LaPt2Au3 in Imm2 by r2SCAN -> average Bader charge of La 1.75 e, average Bader charge of Pt -0.46 e, average Bader charge of Au -0.28 e
VNi4Pt3 in I4/mmm, no. 139 by r2SCAN -> V 3d PDOS at EF (states/eV/V atom) 1.44, Ni 3d PDOS at EF (states/eV/Ni atom) 0.69, Pt 5d PDOS at EF (states/eV/Pt atom) 0.46
Tb2Mo3Si4 in P21/c, no. 14 by r2SCAN -> reflectance at a wavelength of 450 nm 47 %, reflectance at a wavelength of 550 nm 48 %, reflectance at a wavelength of 633 nm 49 %, reflectance at a wavelength of 650 nm 49 %
La3Co2Cu4 in C2/m, no. 12 by r2SCAN -> net magnetic moment μ 0.00 μB/atom
melt-quenched amorphous 78.8TiO2·21.2Al2O3 by r2SCAN+rVV10 (remark: a learned potential made the glass) -> density 3.66 g/cm3
Nd2Zn5Sn in Cmcm, no. 63 by r2SCAN -> average Bader charge of Nd 1.46 e, average Bader charge of Zn -0.36 e, average Bader charge of Sn -1.11 e
Zr2Au3 in I4/mmm by r2SCAN -> abs. cross section per particle volume (small sphere in water, 400–700 nm) 14 μm²/μm³, abs. cross section per particle volume (small sphere in water, 700–1350 nm) 5.8 μm²/μm³
CsIn7S9 in Pmmn, no. 59 by r2SCAN+rVV10 -> conduction-band effective mass 0.35 m_0
Y7C2Bi3 in Cmmm, no. 65 by r2SCAN+rVV10 -> electric field gradient (EFG) Vzz at carbon nuclei -0.44 ×10²¹ V/m², asymmetry parameter η of the C EFG tensor 0.83
RbSm3F10 in Fm-3m, no. 225 by r2SCAN -> ratio of bulk modulus to shear modulus 2.12, longitudinal sound velocity vL 5.03 km s⁻¹, transverse sound velocity 2.71 km s⁻¹, average acoustic velocity 3.02 km s⁻¹, θ_Debye 366 K, minimum phonon thermal conductivity 0.96 W/(m·K)
Ba5B4O10F2 in C2/c, no. 15 by r2SCAN -> dNN(B–O) 1.35 Å, dNN(Ba–F) 2.56 Å, dNN(Ba–O) 2.63 Å
HfZrO4 in Pc, no. 7, Ta_{Hf}–Si_{Hf} complex, an ordered alloy by r2SCAN (remark: some electrons of Si_Hf–Ta_Hf(-4) may be the host's own; Si_Hf–Ta_Hf(-4) may not be converged) -> metastable (-4/-3) level relative to the valence band maximum 4.50 eV
YCrOTe2 in C2/m, no. 12 by r2SCAN + spin-orbit coupling -> μ₀M_spin 0.34 T
rock-salt CdS in Fm-3m by r2SCAN -> vibrational free energy at 50 K 26 meV atom⁻¹, vibrational free energy at 100 K 20 meV atom⁻¹, vibrational free energy at 200 K -3 meV atom⁻¹, vibrational free energy at 298 K -37 meV atom⁻¹, vibrational free energy at 600 K -186 meV atom⁻¹, vibrational free energy at 1000 K -443 meV atom⁻¹
Cmcm CaSO4(001) on I41/amd ZrSiO4(100) by r2SCAN+rVV10 -> separation work 0.635 J/m2, shortest distance across the interface 2.31 Å, interface dipole Δ 0.113 eV
Y3BiSb2 in Immm by r2SCAN+rVV10 -> C11 114 GPa, C12 18.3 GPa, C13 59.5 GPa, C22 155 GPa, C23 18.3 GPa, C33 114 GPa